Calculated properties

CaSnS2 in P4/mmm was studied in vdW-DF-cx, where its Θ<sub>D</sub> (elastic) equals 337.0 K. GaLaPd<sub>4</sub> in #65 was studied in DFT-PBEsol, where its Θ<sub>D</sub> (elastic) equals 287.5 K. Within SevenNet-l3i5 (machine-learned potential), Hf<sub>9</sub>Nb<sub>2</sub>O<sub>3</sub>Ta in #164 is found to have a Θ<sub>D</sub> (elastic) of 220.6 K.